{"compound": "Li₃ClI₂", "space_group": "Imm2", "system": "biaxial ε∥ = -0.75%, (001) plane", "method": "DFT-PBEsol", "ε(0)": 5.1}
{"compound": "LaCu₂InO₄", "space_group": "P3̄m1", "method": "DFT-r2SCAN", "ε(0)": 10.9}
{"compound": "wurtzite magnesium selenide", "system": "biaxial ε∥ = +2%, (0001) plane", "method": "PBEsol+D3(BJ)", "ε(0)": 7.3}
{"compound": "Li₅Sc₄WIr₄AuSn₅", "space_group": "I4̄", "method": "r2SCANh", "ε(0)": 26.3}
{"compound": "BaZnS2O8", "space_group": "P-3", "method": "DFT-PBEsol", "ε(0)": 9.2}
{"compound": "GaAl₃BP₅", "space_group": "R3m", "system": "biaxial ε∥ = -1%, (0001) plane", "method": "DFT-r2SCAN", "remark": "doubtful", "ε(0)": 10.1}
{"compound": "CsCl2", "space_group": "I4/mmm", "system": "-1.5% uniaxial strain along [100], other dimensions held", "method": "DFT-r2SCAN", "ε(0)": 9.4}
{"compound": "MgLu₂SnO₆", "space_group": "R3̄", "method": "DFT (LDA)", "ε(0)": 12.3}
{"compound": "gallium(III) telluride (Ga₂Te₃)", "space_group": "Cc", "method": "r2SCANh", "ε(0)": 12.0}
{"compound": "Ba₃SrY₂Sb₂O₁₂", "space_group": "R3", "method": "DFT-r2SCAN", "ε(0)": 22.6}
{"compound": "high-pressure δ-vanadium pentoxide", "system": "biaxial ε∥ = +3%, (010) plane", "method": "DFT-r2SCAN", "ε(0)": 133.6, "expt.": "unstrained V2O5 (Pmmn): static permittivity 13.84"}
{"compound": "PrBi2O4I", "space_group": "P4/mmm", "method": "DFT-r2SCAN", "ε(0)": 31.9}
{"compound": "CdSiAsP", "space_group": "Cc", "method": "DFT-r2SCAN", "ε(0)": 13.0}
{"compound": "GdRuO₄", "space_group": "C2/c", "method": "r2SCAN and HSE06", "ε(0)": 18.8}
{"compound": "Zn2AlBiO6", "space_group": "R3", "system": "-2% biaxial strain in the (11-20) plane", "method": "DFT-PBEsol", "remark": "doubtful", "ε(0)": 15.9}
{"compound": "triclinic potassium gadolinium molybdate", "method": "r2SCAN and HSE06", "ε(0)": 10.0}